Simulation summary

r2SCAN+rVV10 shifted to the HSE06 gap predicts that Mn2NbTe3 [P21/m] has a calculated absorption onset relative to the band gap of 0.56 eV, a direct absorption onset at α = 10 μm⁻¹ of 1.55 eV, an absorption coefficient at 589 nm from direct transitions of 23 per μm and an ideal PCE at 0.5 μm absorber thickness (direct transitions only) of 18.2 %. r2SCAN+U shifted to the HSE06 gap gives monoclinic CrCaGe₂O₆ [P2₁/c, #14] a calculated absorption onset relative to the band gap of 0.39 eV, a direct absorption onset at α = 10 μm⁻¹ of 5.64 eV, an absorption coefficient at 589 nm from direct transitions of 0.056 per μm and an ideal PCE at 0.5 μm absorber thickness (direct transitions only) of 12.2 %. r2SCAN shifted to the HSE06 gap predicts that orthorhombic Y₄N₂S₃ [Pnnm, #58] has a calculated absorption onset relative to the band gap of 0.48 eV, a direct absorption onset at α = 10 μm⁻¹ of 3.55 eV, an absorption coefficient at 589 nm from direct transitions of 0.00 per μm and an ideal PCE at 0.5 μm absorber thickness (direct transitions only) of 7.7 %. r2SCAN+rVV10 shifted to the HSE06 gap predicts that InGaAs2 [I-42d] has a calculated absorption onset relative to the band gap of 0.07 eV, a direct absorption onset at α = 10 μm⁻¹ of 2.35 eV, an absorption coefficient at 589 nm from direct transitions of 7.1 per μm and an ideal PCE at 0.5 μm absorber thickness (direct transitions only) of 26.0 %. r2SCAN+rVV10 shifted to the HSE06 gap gives monoclinic Np₃Na₂RbS₈ [Cm, #8] a calculated absorption onset relative to the band gap of 0.04 eV, a direct absorption onset at α = 10 μm⁻¹ of 1.62 eV, an absorption coefficient at 589 nm from direct transitions of 11 per μm and an ideal PCE at 0.5 μm absorber thickness (direct transitions only) of 32.1 %. r2SCAN shifted to the HSE06 gap predicts that CaAgZnF6 [P42nm] has a calculated absorption onset relative to the band gap of 0.00 eV, an absorption coefficient at 589 nm from direct transitions of 0.00 per μm and an ideal PCE at 0.5 μm absorber thickness (direct transitions only) of 9.8 %. r2SCAN+U shifted to the HSE06 gap gives CuMgMn3O8 [C2/m] a calculated absorption onset relative to the band gap of 0.48 eV, a direct absorption onset at α = 10 μm⁻¹ of 2.71 eV, an absorption coefficient at 589 nm from direct transitions of 0.00 per μm and an ideal PCE at 0.5 μm absorber thickness (direct transitions only) of 9.6 %. r2SCAN+U+rVV10 shifted to the HSE06 gap gives trigonal Fe₂AgRbBr₈ [P3̄, #147] a calculated absorption onset relative to the band gap of 0.00 eV, a direct absorption onset at α = 10 μm⁻¹ of 2.57 eV, an absorption coefficient at 589 nm from direct transitions of 0.00 per μm and an ideal PCE at 0.5 μm absorber thickness (direct transitions only) of 13.0 %.